Computed values

## BaAg2As2 (space group #139), with the lattice vectors of BaAg2Si2
DFT-HSE06 results
minimum optical phonon frequency ω_min at the Γ point (imaginary modes negative): -67.36 cm-1